First-principles data

According to r2SCAN+rVV10, TbMgSb (space group I4/mmm, #139) has an incompressibility of 68 GPa.
According to PET-MAD-S 1.6 (machine-learned potential), Rb2CaCl2I2 (space group I4/mmm, #139) has an incompressibility of 16 GPa.
According to r2SCAN+rVV10 with HSE06 band edges, a substitutional oxygen impurity at the selenium site (OSe) in Hg2P2Se6 (space group C2/c, #15) (site 8f at 0.21 0.11 0.16, in the growth that favours it most) has a ΔH_f (E_F = E_VBM + E_g/2) of 0.70 eV.
According to r2SCAN, Y3PdPt2InSn2 (space group Amm2, #38) has a heat of formation of -1.11 eV per atom.